First-principles data

revPBE predicts that Sn2GePb (I212121) has a conventional cell volume of 585.7 Å³ and a number of formula units Z of 4. DFT-r2SCAN predicts that ErMnSi (Pnma) has a conventional cell volume of 222.1 Å³ and a number of formula units Z of 4. PET-OMat-S (machine-learned potential) gives Ba$_2$RuN$_2$ (I4/mmm) a conventional cell volume (10 atoms) of 231.5 Å³ and a volume per atom of 23.15 Å³. DFT-r2SCAN gives CaLaY$_2$Te$_4$ (P2/m) a conventional cell volume (8 atoms) of 249.3 Å³.